Simulation summary

Task: estimate the hybrid DFT (HSE06) result for the (10-11) surface of Sc2(HPO3)3 (P63/m) (ending in H over O and ScPO2, from the bulk band edges).
Answer: valence band maximum below the vacuum level 8.5 eV

Task: estimate the r2SCAN with HSE06 band edges result for an Er_Pr center in cuspidine-type Pr₄Ga₂O₉ (4e position (0.47, 0.59, 0.19), grown under conditions most conducive to this defect).
Answer: formation energy (EF = Eg/2) 0.36 eV

Task: estimate the r2SCAN+rVV10 result for orthorhombic FrYCuS₃ (No. 63).
Answer: occupation n_4d per Y atom 1.8, occupation n_3d per Cu atom 9.5, occupied Cu 3d band center relative to the Fermi level -2.66 eV, occupation n_3p per S atom 4.9 and occupied S 3p band center relative to the Fermi level -2.26 eV

Task: estimate the r2SCAN+rVV10 with HSE06 band edges result for a Mg_Zn center in monoclinic MgZnSe₂ (No. 8) (Wyck. 2a, frac. coords. 0.49 0 0.49, most defect-favoring growth limit).
Answer: formation energy (EF = Eg/2) 0.04 eV

Q: What does r2SCAN+rVV10 give for monoclinic IrWSe₄ (No. 8)?
A: The average Bader volume of Ir is 16.3 Å^3, the average Bader volume of W is 13.8 Å^3 and the average Bader volume of Se is 24.9 Å^3.

Task: estimate the DFT (r2SCAN) result for the (100) B-Ta₂O₅ surface (outermost layer O, subsurface Ta).
Answer: filled surface-state position with respect to the VB maximum 1.64 eV and direction-averaged surface stress (tensile positive) 0.6 N/m

Q: What does PET-OMat-S (machine-learned potential) give for trigonal SrSnSeO₆ (No. 149)?
A: The lowest ω_opt(Γ) (< 0 if imaginary) is 119.9 cm-1.

Task: estimate the r2SCAN+rVV10 result for Rb2PtTe2 (Immm).
Answer: elastic modulus c44 14.6 GPa, elastic modulus c55 1.5 GPa and elastic modulus c66 20.0 GPa

Task: estimate the r2SCAN+rVV10 result for monoclinic Rb₂SrNpS₄ (No. 10).
Answer: convex hull distance ΔE_hull 14 meV/atom, crystal binding energy relative to isolated atoms 4.51 eV/atom, density 4.45 g/cm3 and ΔEf with SOC -1.918 eV/atom

Q: What does DFT (r2SCAN) give for hexagonal Nb₄SnSiC₂ (No. 187)?
A: The E_f is -0.5 eV/atom.

Task: estimate the DFT (r2SCAN) result for monoclinic Ag₃PdF₆ (No. 14).
Answer: mean Bader effective charge QB of Ag 0.83 e, mean Bader effective charge QB of Pd 1.53 e and mean Bader effective charge QB of F -0.67 e

Q: What does DFT (r2SCAN) give for rhombohedral CsBe₂PuF₈ (No. 155)?
A: The Pu spin moment magnitude (with SOC) is 4.26 Bohr magnetons and the total ms (with SOC) is 4.88 μB per formula unit.